Calculated properties

Calculations on SnCaF6 (space group R-3) with r2SCAN yield a volumetric mass density of 3.32 g/cc and an E_coh of 4.65 eV/atom.

With r2SCAN, we obtain for AlBe3Pd2Ni2 (space group P4/mmm) a volumetric mass density of 7.46 g/cc, a signed distance to the hull of all other phases (positive above) of 54 meV atom⁻¹, an E_coh of 4.61 eV/atom and a DOS at the Fermi level of 0.37 per eV per atom.

Calculations on CdPt2Sm2 (space group P4/mbm) with r2SCAN yield a volumetric mass density of 11.66 g/cc, a signed distance to the hull of all other phases (positive above) of 10 meV atom⁻¹ and a DOS at the Fermi level of 0.69 per eV per atom.

With r2SCAN+rVV10, we obtain for CaNi3O6 (space group C2/m) a volumetric mass density of 4.62 g/cc, a signed distance to the hull of all other phases (positive above) of -6 meV atom⁻¹ and an E_coh of 4.96 eV/atom.